Computed values

r2SCAN + spin-orbit coupling run on CaNi4In (space group F-43m) finished: spin magnetisation = 0.10 T
r2SCAN + spin-orbit coupling run on Cr3SeI4Cl3 (space group P3m1, No. 156) finished: spin magnetisation = 0.33 T
r2SCAN + spin-orbit coupling run on RbPbVBr6 (space group C2, No. 5) finished: spin magnetisation = 0.07 T
r2SCAN + spin-orbit coupling run on Sc2Co2Ge (space group Immm) finished: spin magnetisation = 0.15 T
r2SCAN + spin-orbit coupling run on C20H16MnN6O10 (space group P-1) finished: spin magnetisation = 0.12 T
r2SCAN + spin-orbit coupling run on VMnNi6 (space group P4/mmm, No. 123) finished: spin magnetisation = 0.69 T
r2SCAN + spin-orbit coupling run on Y2Ni5Pt5 (space group Pmmm, No. 47) finished: spin magnetisation = 0.21 T
r2SCAN + spin-orbit coupling run on KMnGa2(PO4)3·2H2O (space group C2/c, No. 15) finished: spin magnetisation = 0.20 T
r2SCAN + spin-orbit coupling run on Fe3Ni (space group P4/mmm, No. 123) finished: spin magnetisation = 2.26 T
r2SCAN + spin-orbit coupling run on MnNi12Cu3 (space group P4/mmm, No. 123) finished: spin magnetisation = 0.73 T
r2SCAN + spin-orbit coupling run on Rh2NiSb (space group P4/mmm) finished: spin magnetisation = 0.18 T
r2SCAN + spin-orbit coupling run on K2CuCl2F2 (space group Cmce, No. 64) finished: spin magnetisation = 0.08 T
r2SCAN + spin-orbit coupling run on ordered MnNiGe0.5Si0.5 (space group Pmc21, No. 26) finished: spin magnetisation = 0.97 T
r2SCAN + spin-orbit coupling run on Mn3Pt4Cu (space group Pmmm, No. 47) finished: spin magnetisation = 0.46 T
r2SCAN + spin-orbit coupling run on MgMnSnF6 (space group P312, No. 149) finished: spin magnetisation = 0.45 T
r2SCAN + spin-orbit coupling run on Mn2CoGaC (space group P4/mmm, No. 123) finished: spin magnetisation = 1.47 T
r2SCAN + spin-orbit coupling run on Ni2Pd3Cu3 (space group Immm, No. 71) finished: spin magnetisation = 0.24 T
r2SCAN + spin-orbit coupling run on BaTi4Te8 (space group R-3m, No. 166) finished: spin magnetisation = 0.06 T
r2SCAN + spin-orbit coupling run on ordered Zr0.75Ti0.25Co2 (space group R3m, No. 160) finished: spin magnetisation = 0.58 T
r2SCAN + spin-orbit coupling run on CuMnCr4Se8 (space group F-43m) finished: spin magnetisation = 0.64 T
r2SCAN + spin-orbit coupling run on Sc2MnNi9 (space group P4/mmm, No. 123) finished: spin magnetisation = 0.54 T
r2SCAN + spin-orbit coupling run on Ni3Cu (space group I4/mmm, No. 139) finished: spin magnetisation = 0.48 T
r2SCAN + spin-orbit coupling run on Ni2CrS4 (space group Imma, No. 74) finished: spin magnetisation = 0.22 T
r2SCAN + spin-orbit coupling run on SnVF4 (space group Cmmm) finished: spin magnetisation = 0.37 T
r2SCAN + spin-orbit coupling run on Fe3AuAl4 (space group P4/mmm, No. 123) finished: spin magnetisation = 0.21 T
r2SCAN + spin-orbit coupling run on Fe4NiPd3 (space group C2/m) finished: spin magnetisation = 1.54 T
r2SCAN + spin-orbit coupling run on MnCoRh4Ga2 (space group P4/mmm, No. 123) finished: spin magnetisation = 0.83 T
r2SCAN + spin-orbit coupling run on CaY2Ni9 (space group R-3m, No. 166) finished: spin magnetisation = 0.16 T
r2SCAN + spin-orbit coupling run on NaMgVCl6 (space group P-31c) finished: spin magnetisation = 0.11 T
r2SCAN + spin-orbit coupling run on Ni4IrCu (space group C2/m, No. 12) finished: spin magnetisation = 0.55 T
r2SCAN + spin-orbit coupling run on Ni5Pt6Ge (space group Immm, No. 71) finished: spin magnetisation = 0.43 T
r2SCAN + spin-orbit coupling run on La2Co5Ni5 (space group Pmmm, No. 47) finished: spin magnetisation = 0.66 T